DFT results

r2SCAN+rVV10 with HSE06 band edges gives Cu(100) (Fm-3m) on Lu2WO6(001) (P2/c) (remark: this method failed a lab check: a barrier's change between two metals on one substrate) an n-type Schottky barrier of 0.951 eV and a p-type Schottky barrier of 3.79 eV.